P impurity in strained Si(001) under H (ε = +3.5%, Δμ_H = −0.04 eV) / DFT-r2SCAN / surface free energy γs 0.297 J/m² / chemical-potential margin to the nearest phase boundary 0.17 eV / E_segr -0.319 eV